DFT results

Task: estimate the r2SCAN+rVV10 with HSE06 band edges result for Re on W's site in WMoS4 (P-3m1) (in the growth that favours it most) (remark: further charges may be stable).
Answer: formation energy with Fermi level in mid gap 0.69 eV

Q: What does r2SCAN+rVV10 with HSE06 band edges give for F substituting for O in palladium selenite (C2/m) (site 8j at 0.22 0.31 0.71, in equilibrium with the phases into which the crystal would decompose)?
A: The formation energy with Fermi level in mid gap is 1.27 eV.

Q: What does r2SCAN with HSE06 band edges give for a Zn-on-Ga antisite in CuGaS$_4$Zn$_2$ (I-42m) (in the growth that favours it most)?
A: The formation energy with Fermi level in mid gap is -0.08 eV.

Task: estimate the r2SCAN with HSE06 band edges result for Li substituting for Zn in kesterite copper zinc germanium sulfide (in the growth that favours it most).
Answer: formation energy with Fermi level in mid gap 0.05 eV

Task: estimate the r2SCAN+rVV10 with HSE06 band edges result for an As vacancy in AgAs$_3$K$_2$Se$_6$ (P2$_1$/c) (site 4e at 0.39 0.17 0.51, in the growth that favours it most) (remark: further charges may be stable).
Answer: formation energy with Fermi level in mid gap 0.74 eV

Q: What does r2SCAN+rVV10 with HSE06 band edges give for Se on In's site in BiInSe3 (R3m) (in the growth that favours it most)?
A: The formation energy with Fermi level in mid gap is 0.94 eV.

Task: estimate the r2SCAN with HSE06 band edges result for a S vacancy in orthorhombic silver indium sulfide (site 4a at 0.09 0.13 0.38, in the growth that favours it most).
Answer: formation energy with Fermi level in mid gap 1.35 eV

Task: estimate the r2SCAN with HSE06 band edges result for a B vacancy in B$_2$InO$_6$Sc (R-3) (in the growth that favours it most).
Answer: formation energy with Fermi level in mid gap 4.32 eV

Q: What does r2SCAN+rVV10 with HSE06 band edges give for interstitial H in GeS (P21/m) (in the growth that favours it most) (remark: The perfect crystal gains by a distortion that a defect or a carrier set off in another calculation, so it is probably unstable at 0 K, and these numbers are for the undistorted form)?
A: The formation energy with Fermi level in mid gap is 1.63 eV.

Q: What does r2SCAN with HSE06 band edges give for O substituting for P in Ga$_4$HgP$_4$Se (R3m) (site 3a at 0 0 0.05, in the growth that favours it most)?
A: The formation energy with Fermi level in mid gap is 2.45 eV.

Task: estimate the r2SCAN with HSE06 band edges result for vanadium substituting for In in Rh2O3(II)-type indium oxide (in the growth that favours it most) (remark: further charges may be stable).
Answer: formation energy with Fermi level in mid gap -1.84 eV

Task: estimate the r2SCAN with HSE06 band edges result for Li substituting for Zn in nowackiite (As$_4$Cu$_6$S$_{12}$Zn$_3$) (in the growth that favours it most).
Answer: formation energy with Fermi level in mid gap -0.59 eV

Task: estimate the r2SCAN with HSE06 band edges result for Ni substituting for Sn in ilmenite-type zinc metastannate (R-3) (in the growth that favours it most) (remark: further charges may be stable).
Answer: formation energy with Fermi level in mid gap 1.11 eV

Task: estimate the r2SCAN+rVV10 with HSE06 band edges result for an As vacancy in AlAs$_3$Sr$_3$ (Cmce) (site 16g at 0.16 0.2 0.62, in the growth that favours it most) (remark: further charges may be stable).
Answer: formation energy with Fermi level in mid gap 1.11 eV

Q: What does r2SCAN+rVV10 with HSE06 band edges give for Fe substituting for Mg in Ga$_2$Mg$_2$S$_4$Se (P-3m1) (in the growth that favours it most)?
A: The formation energy with Fermi level in mid gap is 0.24 eV.

Q: What does r2SCAN+rVV10 with HSE06 band edges give for Li substituting for Cd in ordered Cd$_{0.25}$Zn$_{0.75}$Te (P-43m) (in the growth that favours it most)?
A: The formation energy with Fermi level in mid gap is -0.10 eV.

Q: What does r2SCAN+rVV10 with HSE06 band edges give for interstitial Se in Zn3Te2Se (Cc) (in the growth that favours it most)?
A: The formation energy with Fermi level in mid gap is 2.57 eV.

Q: What does r2SCAN+rVV10 with HSE06 band edges give for a Se-on-S antisite in ordered GeSe$_{0.75}$S$_{0.25}$ (P-1) (in the growth that favours it most)?
A: The formation energy with Fermi level in mid gap is -0.02 eV.

Q: What does r2SCAN with HSE06 band edges give for Sm substituting for Sr in β-strontium orthosilicate (P2$_1$/c) (site 4e at 0.03 0.0 0.3, in the growth that favours it most) (remark: further charges may be stable)?
A: The formation energy with Fermi level in mid gap is -0.87 eV.

Q: What does r2SCAN with HSE06 band edges give for an As vacancy in boron subarsenide (B$_6$As) (in the growth that favours it most)?
A: The formation energy with Fermi level in mid gap is 4.50 eV.

Task: estimate the r2SCAN+rVV10 with HSE06 band edges result for F substituting for S in SSeSi (P2$_1$/c) (in the growth that favours it most).
Answer: formation energy with Fermi level in mid gap 1.70 eV

Task: estimate the r2SCAN with HSE06 band edges result for a H interstitial in orthorhombic yttrium tungstate (in the growth that favours it most).
Answer: formation energy with Fermi level in mid gap 0.91 eV

Task: estimate the r2SCAN with HSE06 band edges result for C substituting for P in BaP$_{10}$Si$_7$ (P1) (site 1a at 0.35 0.43 0.25, in the growth that favours it most).
Answer: formation energy with Fermi level in mid gap 1.51 eV

Q: What does r2SCAN with HSE06 band edges give for an In vacancy in CaIn$_2$P$_2$ (P6$_3$/mmc) (in the growth that favours it most)?
A: The formation energy with Fermi level in mid gap is 1.27 eV.